Computed values

Calculations on MoGa [Cmcm] with r²SCAN yield a cell volume V (Z = 4) of 120.1 Å³.

Calculations on V6IrGa [Pm-3] with r²SCAN yield a cell volume (8 atoms) of 107.3 Å³ and a volume per atom of 13.41 Å³.

Calculations on N36 Sc17 Ti18 [I-4m2] with PBEsol yield a unit-cell volume of 1446 Å³, a number of formula units Z of 2 and a volume per atom of 10.18 Å³.

Calculations on Ge1 Ta8 [I4/mmm] with PBEsol yield a cell volume V of 312.5 Å³ and a number of atoms in the cell of 18.